[r2SCAN] nickel aluminum arsenide (NiAlAs) (F-43m, cubic): plasma frequency ω_p = 3.70 eV, √⟨v_F²⟩ = 6.11 ×10⁵ m/s, bulk resistivity × electron mean free path = 23.8 ×10⁻¹⁶ Ω m²
[r2SCAN] RuPd2Pt intermetallic (P4mm, tetragonal): plasma frequency ω_p = 5.85 eV, √⟨v_F²⟩ = 4.08 ×10⁵ m/s, bulk resistivity × electron mean free path = 6.71 ×10⁻¹⁶ Ω m², ω_p,min = 4.93 eV, largest principal plasma frequency = 6.26 eV, resistivity–mean free path product along the best axis = 5.73 ×10⁻¹⁶ Ω m²
[r²SCAN+rVV10] AuGeBi (C2, monoclinic): plasma frequency ω_p = 2.32 eV, √⟨v_F²⟩ = 6.33 ×10⁵ m/s, bulk resistivity × electron mean free path = 62.7 ×10⁻¹⁶ Ω m², ω_p,min = 0.95 eV, largest principal plasma frequency = 3.15 eV, resistivity–mean free path product along the best axis = 37.3 ×10⁻¹⁶ Ω m²
[r2SCAN] Zr6Rh7Ga16 intermetallic (Fm-3m, cubic): plasma frequency ω_p = 2.27 eV, √⟨v_F²⟩ = 2.36 ×10⁵ m/s, bulk resistivity × electron mean free path = 24.4 ×10⁻¹⁶ Ω m²
[r2SCAN] titanium vanadium gallium carbide (TiVGaC) (P-3m1, trigonal): plasma frequency ω_p = 2.64 eV, √⟨v_F²⟩ = 3.21 ×10⁵ m/s, bulk resistivity × electron mean free path = 25.0 ×10⁻¹⁶ Ω m², ω_p,min = 2.49 eV, largest principal plasma frequency = 2.71 eV, resistivity–mean free path product along the best axis = 23.8 ×10⁻¹⁶ Ω m²
[r2SCAN] HfPtAl5 intermetallic (P4/mmm, tetragonal): plasma frequency ω_p = 5.01 eV, √⟨v_F²⟩ = 7.32 ×10⁵ m/s, bulk resistivity × electron mean free path = 15.6 ×10⁻¹⁶ Ω m², ω_p,min = 3.75 eV, largest principal plasma frequency = 5.53 eV, resistivity–mean free path product along the best axis = 13.1 ×10⁻¹⁶ Ω m²
[r2SCAN] Mg5Cu4Zn (P4/mmm): plasma frequency ω_p = 7.58 eV, √⟨v_F²⟩ = 11.2 ×10⁵ m/s, bulk resistivity × electron mean free path = 9.97 ×10⁻¹⁶ Ω m², ω_p,min = 7.31 eV, largest principal plasma frequency = 7.71 eV, resistivity–mean free path product along the best axis = 9.54 ×10⁻¹⁶ Ω m²
[r2SCAN] cobalt palladium sulfide (CoPd2S4) (Imma, orthorhombic): plasma frequency ω_p = 2.75 eV, √⟨v_F²⟩ = 3.21 ×10⁵ m/s, bulk resistivity × electron mean free path = 21.9 ×10⁻¹⁶ Ω m², ω_p,min = 2.55 eV, largest principal plasma frequency = 2.95 eV, resistivity–mean free path product along the best axis = 20.0 ×10⁻¹⁶ Ω m²
[r2SCAN] barium strontium aluminum germanide (BaSrAl2Ge2) (P-3m1, trigonal): plasma frequency ω_p = 3.52 eV, √⟨v_F²⟩ = 5.47 ×10⁵ m/s, bulk resistivity × electron mean free path = 22.1 ×10⁻¹⁶ Ω m², ω_p,min = 2.69 eV, largest principal plasma frequency = 3.87 eV, resistivity–mean free path product along the best axis = 18.4 ×10⁻¹⁶ Ω m²
[r2SCAN] rhodium diarsenide (Pnnm, orthorhombic): plasma frequency ω_p = 3.43 eV, √⟨v_F²⟩ = 5.25 ×10⁵ m/s, bulk resistivity × electron mean free path = 22.6 ×10⁻¹⁶ Ω m², ω_p,min = 2.91 eV, largest principal plasma frequency = 4.28 eV, resistivity–mean free path product along the best axis = 14.2 ×10⁻¹⁶ Ω m²
[r2SCAN] Ca2Zn3GaAl4 intermetallic (P-4m2, tetragonal): plasma frequency ω_p = 5.26 eV, √⟨v_F²⟩ = 8.13 ×10⁵ m/s, bulk resistivity × electron mean free path = 15.6 ×10⁻¹⁶ Ω m², ω_p,min = 3.98 eV, largest principal plasma frequency = 5.80 eV, resistivity–mean free path product along the best axis = 13.7 ×10⁻¹⁶ Ω m²
[r2SCAN] Mn3Pd3Pt2 intermetallic (Cmmm, orthorhombic): plasma frequency ω_p = 4.52 eV, √⟨v_F²⟩ = 5.30 ×10⁵ m/s, bulk resistivity × electron mean free path = 14.0 ×10⁻¹⁶ Ω m², ω_p,min = 4.32 eV, largest principal plasma frequency = 4.70 eV, resistivity–mean free path product along the best axis = 12.4 ×10⁻¹⁶ Ω m²
[r²SCAN+rVV10] Sn4AsTe2Se (P2/m, monoclinic): plasma frequency ω_p = 4.11 eV, √⟨v_F²⟩ = 7.37 ×10⁵ m/s, bulk resistivity × electron mean free path = 23.3 ×10⁻¹⁶ Ω m², ω_p,min = 3.88 eV, largest principal plasma frequency = 4.24 eV, resistivity–mean free path product along the best axis = 21.6 ×10⁻¹⁶ Ω m²
[r2SCAN] TaNbCrMn (F-43m): plasma frequency ω_p = 5.39 eV, √⟨v_F²⟩ = 5.65 ×10⁵ m/s, bulk resistivity × electron mean free path = 10.8 ×10⁻¹⁶ Ω m², spin polarisation of the current = -53 %
[r2SCAN] manganese rhodium selenide (Mn2RhSe4) (Cm, monoclinic): plasma frequency ω_p = 1.61 eV, √⟨v_F²⟩ = 2.39 ×10⁵ m/s, bulk resistivity × electron mean free path = 49.2 ×10⁻¹⁶ Ω m², ω_p,min = 1.49 eV, largest principal plasma frequency = 1.71 eV, resistivity–mean free path product along the best axis = 46.0 ×10⁻¹⁶ Ω m²
[r2SCAN] scandium platinum gallium germanide (Sc2Pt2Ga3Ge) (Cm, monoclinic): plasma frequency ω_p = 3.56 eV, √⟨v_F²⟩ = 5.77 ×10⁵ m/s, bulk resistivity × electron mean free path = 24.2 ×10⁻¹⁶ Ω m², ω_p,min = 2.53 eV, largest principal plasma frequency = 4.28 eV, resistivity–mean free path product along the best axis = 17.2 ×10⁻¹⁶ Ω m²